DFT results

[DFT-r2SCAN] BeB12C2 (R-3m): formation energy per atom = -0.1 eV atom⁻¹
[DFT-r2SCAN] Y2Ir2Cu (Immm): G = 41.3 GPa, Young's modulus = 112 GPa, Poisson's ratio = 0.36, mass per unit volume = 10.7 g/cm3, hydrostatic bulk modulus = 131 GPa, universal anisotropic index = 0.47